DFT results

Compound  Space group  Theory  Result
TaNb9  P4/mmm  GFN1-xTB (tight binding)  unit cell volume 188.1 Å³; number of formula units Z 1; volume per atom 18.81 Å³
CsHgCl3  I4/mcm, no. 140  r2SCAN+rVV10  unit cell volume (Z = 4) 602.2 Å³
Rb2NbCl4F2  C2/m, no. 12  r2SCAN+rVV10  unit cell volume 454.5 Å³; number of formula units Z 2
Sc2BC2  I4/mmm, no. 139  GGA-PBE  unit cell volume 118.4 Å³; number of atoms in the cell 10; volume per atom 11.84 Å³
zircon-type CeVO4  -  SevenNet-l3i5 (machine-learned potential)  unit cell volume (Z = 4) 350.2 Å³; volume per atom 14.59 Å³
LaMg5Zn2  Immm  r²SCAN  unit cell volume 365.1 Å³; number of atoms in the cell 16
Bi5Ru2O12  C2/m, no. 12  r²SCAN  unit cell volume (Z = 2) 547.2 Å³; volume per atom 14.40 Å³
InGa2AlAs4  Amm2, no. 38  PET-OMat-S (machine-learned potential)  unit cell volume 402.6 Å³; number of formula units Z 2